| compound | symmetry | case | theory | remark | result |
|---|---|---|---|---|---|
| trigonal Sb4S3Se2Te | P3m1, trigonal | - | BEEF-vdW | - | computed band gap 0.5 eV |
| wurtzite-derived Zn2PN3 | - | - | r2SCAN meta-GGA | - | frequency of the highest phonon mode 1095 cm⁻¹; highest zone-centre LO frequency 1095 cm⁻¹; average phonon frequency 467 cm⁻¹; first-moment Debye temperature 896 K; largest gap in the phonon spectrum 101 cm⁻¹; ZPE 86.9 meV per atom |
| triclinic C19H13BrO3S | P-1, triclinic | missing carbon atom (v_C), 2i site at (0.1, 0.12, 0.43) | r²SCAN+rVV10 with HSE06 band edges | - | (0/−) charge transition level above the VBM 3.44 eV; (0/−) charge transition level below the CBM 0.08 eV |
| monoclinic AgSbO3 | C2/m, monoclinic | temp. 300 K | r2SCAN meta-GGA | - | median heat-carrier MFP 11 nm; median speed of heat-carrying phonons 2.4 km s⁻¹; thermal-conductivity-weighted median phonon lifetime 4.6 ps |
| hexagonal TiRhAl | P63/mmc, hexagonal | - | r2SCAN meta-GGA | - | main component Vzz of the EFG tensor at Ti 1.32 ×10²¹ V/m²; ηQ(Ti) 0.03; magnitude of the Ti quadrupole coupling constant 7.86 MHz; highest ν_NQR(Ti) 1.68 MHz; main component Vzz of the EFG tensor at Rh 6.83 ×10²¹ V/m²; ηQ(Rh) 0.00 |
| F-43m GaSb(110) on I-42d AgGaTe2(110) | - | - | r²SCAN+rVV10 with HSE06 band edges | not checked against measurements | valence band step from the substrate to the film 0.51 eV; conduction band step from the substrate to the film 0.07 eV |
| hexagonal CaPd4In6 | P-6m2, hexagonal | - | r2SCAN meta-GGA | - | ħω_p (intraband, unscreened) 5.32 eV; minimum Drude plasma frequency over polarization directions 4.43 eV; energy of the lowest-lying plasmon 10.94 eV; −ε1/ε2 at 633 nm 1.0; solar energy absorption of an opaque layer 27 %; daylight transmittance of a 10 nm film 31 % |
| tetragonal K2RaSnTe4 | I-42m, tetragonal | - | r²SCAN+rVV10 | - | electron eff. mass (ab plane) 0.43 m_e; me*[001] 0.37 m_e |
| tetragonal Sr2Au4InSn3 | P-4m2, tetragonal | - | r2SCAN meta-GGA | - | distance between the nearest gold and tin atoms 2.68 Å; distance between the nearest gold and indium atoms 2.80 Å; distance between the nearest strontium and tin atoms 3.55 Å |
| MgCdSSe | P3m1 | -0.5% biaxial strain in the (0001) plane | PET-OMAD-S (machine-learned potential) | - | mean κ_lat (T = 300 K) 7.714 W/(m K); κL perpendicular to c at 300 K 8.363 W/(m K); κL,c(300 K) 6.416 W/(m K); κl,avg (300 K, no isotope scattering) 7.934 W/(m K) |
| Mg2ZnTe3 | Cc | - | r²SCAN+rVV10 and r²SCAN | - | maximum squared thickness-shear coupling factor 0.5 %; maximum e31,f of a clamped film 0.10 C/m2; maximum harvesting FOM (e31,f)²/(ε_0ε_r) 0.1 GPa |
| tetragonal BaMg2AgZn | I4mm, tetragonal | - | r2SCAN meta-GGA | - | formation energy -0.2 eV/atom |